First-principles data

According to r²SCAN, Cu1 Pd2 Pt2 (R-3m) has a hull distance of 96 meV/atom, a cohesive energy of the solid of 4.69 eV per atom, a D(EF) of 1.16 per eV per atom, a bare Sommerfeld coefficient of 13.65 mJ/(mol K²), a calculated density of 15.12 g/cm3 and a formation energy per atom including spin-orbit coupling of -0.003 eV per atom.
At the r²SCAN level, Fe3 Ge2 Mn3 (P-6m2) shows a hull distance of 96 meV/atom, a cohesive energy of the solid of 3.96 eV per atom, a D(EF) of 0.57 per eV per atom, a bare Sommerfeld coefficient of 10.64 mJ/(mol K²) and a calculated density of 7.62 g/cm3.